DFT results

Calculations on Cd4ZnHgSSe5 in No. 1 with PET-OMat-S+D3(BJ) (machine-learned potential) yield a unit cell volume (24 atoms) of 651.6 Å³.

Calculations on Hg4SSe2Te in No. 25 with PBEsol+U yield a volume of the unit cell of 234.9 Å³ and a number of formula units Z of 1.

Calculations on Ti2Cu in No. 227 with EAM (force field) yield a conventional cell volume (Z = 32) of 1525 Å³.

Calculations on Au4InSb2 in No. 2 with r2SCAN meta-GGA yield a volume of the unit cell (14 atoms) of 320.5 Å³.

Calculations on La2AgIn in No. 225 with DFT (PBE) yield a volume of the unit cell (16 atoms) of 479.8 Å³ and a volume per atom of 29.99 Å³.

Calculations on TiNbSi3Sb in No. 63 with r2SCAN meta-GGA yield a unit cell volume of 388.3 Å³ and a number of formula units Z of 4.

With RPBE, we obtain for lawrencite (FeCl2) in No. 166 a unit-cell volume (hexagonal axes) of 248.0 Å³, a number of atoms in the cell of 9 and a volume per atom of 27.56 Å³.

Calculations on ilmenite KSbO3 with r2SCANh yield a cell volume (hexagonal axes) of 457.5 Å³ and a number of atoms in the cell of 30.